Simulation summary

We ran DFT (PBEsol) on AgCoPd2As2 (P-4m2) and found that its cell volume V is 90.81 Å³ and its number of atoms in the cell is 6.